{"formula": "Cs2NaAgF6", "sg": "Fm-3m", "xc": "r2SCAN shifted to the HSE06 gap", "n∞": 1.67, "ε∞": 2.78, "refractive index n (λ = 589 nm)": 1.72, "constringence": 13, "E_onset (direct absorption, α = 1/μm) [eV]": 2.91, "calculated absorption edge offset above Eg [eV]": 0.09}
{"formula": "In4NiPr", "sg": "Cmcm", "xc": "r2SCAN", "Drude plasma energy ħΩ_p [eV]": 4.08, "√⟨v_F²⟩ [×10⁵ m/s]": 6.22, "product of electrical resistivity ρ and carrier mean free path λ [×10⁻¹⁶ Ω m²]": 20.1, "minimum plasma frequency [eV]": 3.10, "plasma frequency along the direction where it is highest [eV]": 4.74, "ρ × λ (best axis) [×10⁻¹⁶ Ω m²]": 15.6}
{"formula": "Sr5B3O9Cl", "sg": "C2221", "xc": "r2SCAN + SOC", "r2SCAN gap with SOC [eV]": 4.59}
{"formula": "Au3Y3Sb4", "sg": "I-43d", "case": "missing Sb atom", "xc": "r2SCAN with HSE06 band edges", "remark": "further charges may be stable", "zero-phonon line for hole capture in charge state 0 [eV]": 0.63, "relaxation energy for hole capture in charge state 0 [eV]": 0.07, "emission maximum assuming radiative hole capture by a center of charge 0 [eV]": 0.57, "emission linewidth at 300 K for hole capture by the 0 charge state [eV]": 0.14}
{"formula": "Ni2Ir", "sg": "P-3m1", "xc": "r2SCAN", "local magnetic moment on Ni [Bohr magnetons]": 0.92, "local magnetic moment on Ir [Bohr magnetons]": 0.47}
{"formula": "GaPtBa", "sg": "P213", "xc": "r2SCAN", "density of electronic states at εF [per eV per atom]": 0.62}
{"formula": "CuCr4VSe8", "sg": "F-43m", "xc": "r2SCAN", "hydrostatic pressure coefficient of the energy gap [meV/GPa]": -4.3, "calculated band-gap deformation potential dE_g/d ln V [eV]": 0.34, "calculated rate of change of the minimum vertical gap with the natural logarithm of volume [eV]": 0.24, "d(log moment)/d(log volume)": 0.45, "bulk modulus −V(∂P/∂V) [GPa]": 79.4}
{"formula": "MgCa5Te6", "sg": "C2/m", "xc": "r2SCAN + SOC", "valence-band spin-orbit splitting ΔSO [eV]": 0.87, "hole-band spin splitting [meV]": 0.00, "linear spin-splitting coefficient for holes [eV Å]": 0.00, "magnitude of the conduction-band spin splitting [meV]": 0.00, "conduction band spin splitting parameter αc [eV Å]": 0.00}
{"formula": "TaPtGa", "sg": "F-43m", "xc": "r2SCAN", "average ħω_LO [meV]": 27}
{"formula": "Sr2Cu2ZnO2S2", "sg": "I4/mmm", "case": "electrons", "xc": "r2SCAN + SOC", "Seebeck coefficient at 300 K and a carrier concentration of 1e+18 cm⁻³ [μV/K]": -307, "Seebeck coefficient at 300 K and a carrier concentration of 1e+19 cm⁻³ [μV/K]": -131, "Seebeck coefficient at 300 K and a carrier concentration of 1e+20 cm⁻³ [μV/K]": -35}
{"formula": "Zr2MnZn", "sg": "P4/mmm", "xc": "r2SCAN", "ρλ figure of merit along the worst transport axis [×10⁻¹⁶ Ω m²]": 14.8, "spin polarization of the current [%]": 0.0}
{"formula": "AlNiDy", "sg": "P-62m", "case": "(10-10) facet, spin polarization neglected", "xc": "r2SCAN", "γ_surf [J/m²]": 1.6}
{"formula": "HfGe", "sg": "Pnma", "case": "(001) facet", "xc": "r2SCAN", "γ_surf [J/m²]": 1.3}
{"formula": "Sc2WB6", "sg": "P6/mmm", "xc": "r2SCAN", "occupation n_3d per Sc atom": 2.0, "scandium 3d band centre (filled states only, Fermi level at zero) [eV]": -3.69, "occupation n_5d per W atom": 4.7, "tungsten 5d band centre (filled states only, Fermi level at zero) [eV]": -4.16, "occupation n_2p per B atom": 2.5, "boron 2p band centre (filled states only, Fermi level at zero) [eV]": -5.27}
{"formula": "USr2KSe5", "sg": "Immm", "xc": "r2SCAN+rVV10", "VBM-referenced center of mass of the occupied Se 4p partial DOS [eV]": -2.01}
{"formula": "ordered Mg0.25Zn1.75Ga3", "sg": "R-3", "xc": "r2SCAN", "real part of the dielectric function at 633 nm": -41, "ε″(633 nm)": 29}
{"formula": "InPd2La", "sg": "P63/mmc", "case": "(10-10) facet, half a plane of In termination above LaPd2", "xc": "r2SCAN", "γ_surf [J/m²]": 1.2}
{"formula": "Zn6Ca5Sr", "sg": "Cmmm", "xc": "r2SCAN", "shear modulus of elasticity [GPa]": 23.3, "Young's modulus E [GPa]": 57.1, "Poisson's coefficient ν": 0.23, "mass density [g/cm^3]": 3.73, "bulk modulus −V(∂P/∂V) [GPa]": 34.9, "universal elastic anisotropy (AU)": 0.55}
{"formula": "NaZn2HP2O8", "sg": "P-1", "case": "p-type conduction", "xc": "HSE06 + SOC", "remark": "The holes are so heavy that they may hop rather than move in bands, which the calculation assumes", "Seebeck coefficient at 600 K and a carrier concentration of 1e+18 cm⁻³ [μV/K]": 801, "Seebeck coefficient at 600 K and a carrier concentration of 1e+19 cm⁻³ [μV/K]": 603, "Seebeck coefficient at 600 K and a carrier concentration of 1e+20 cm⁻³ [μV/K]": 404, "Seebeck coefficient at 600 K and a carrier concentration of 1e+21 cm⁻³ [μV/K]": 206}
{"formula": "Al2MgCa2Si3O12", "sg": "P1", "xc": "r2SCAN", "C24 [GPa]": 6.0, "C25 [GPa]": -0.2, "C26 [GPa]": -15.8, "C34 [GPa]": 11.4, "C35 [GPa]": -11.0, "C36 [GPa]": -2.0}
{"formula": "zinc-blende Si0.5Ge0.5", "case": "P on the Ge site complexed with C on the Si site, long-range-ordered alloy", "xc": "r2SCAN", "remark": "C_Si–P_Ge(+1) can rearrange into a lower defect; C_Si–P_Ge(0) can rearrange into a lower defect", "(+/0) CTL above the VBM [eV]": 0.29}
{"formula": "K2NiF4-type dicalcium silicate", "case": "missing Ca atom", "xc": "r2SCAN with HSE06 band edges", "no. of unpaired e⁻ (charge -1)": 1, "no. of unpaired e⁻ (charge -2)": 0.00}
{"formula": "Mo2VSi6", "sg": "C222", "xc": "r2SCAN", "density of electronic states at εF [per eV per atom]": 0.25}
{"formula": "scheelite-type lithium gadolinium fluoride", "xc": "PBE0", "calculated smallest direct gap [eV]": 10.76}